Computed values

We ran r2SCAN on the lead gold fluoride PbAuF₃ [Pnma] and found that its density is 8.76 g cm⁻³, its energy above the convex hull of competing phases is 137 meV atom⁻¹ and its E_coh is 3.51 eV per atom.
We ran r2SCAN+rVV10 on CsBCl₄ [I4₁/amd] and found that its total magnetic moment per atom is 0.00 Bohr magnetons per atom.